Calculated properties

PdAsP [P213] | r2SCAN | heat of formation: -0.37 eV atom⁻¹
C [P6/mmm] | r2SCAN+D3 | heat of formation: 0.01 eV atom⁻¹; vs observed: C (diamond, Fd-3m): formation enthalpy = 1.896 kJ/mol, or 0.01965 eV/atom (298 K)
monoclinic NaFeIr2O8 [P2/c, no. 13] | r2SCAN+U | heat of formation: -1.13 eV atom⁻¹
rhombohedral Al4C3 [R-3m] | r2SCAN+rVV10 | heat of formation: -0.23 eV atom⁻¹; vs observed: formation enthalpy = -209 kJ/mol (298 K)
trigonal Li5Cu2Ge2 [P-3m1, no. 164] | r2SCAN+rVV10 | heat of formation: -0.25 eV atom⁻¹
β-K2CrO4 | r2SCAN+rVV10 | heat of formation: -2.18 eV atom⁻¹; vs observed: formation enthalpy = -2.0783 eV/atom (298 K)
monoclinic CoV2O6 [C2/c, no. 15] | r2SCAN+U | heat of formation: -2.13 eV atom⁻¹
hexagonal CaMgGa [P-62m, no. 189] | r2SCAN | heat of formation: -0.39 eV atom⁻¹